- Ba2ZrO3(TeO3) (space group R3): hybrid DFT (HSE06) cell volume (hexagonal axes) 475.5 Å³, number of atoms in the cell 30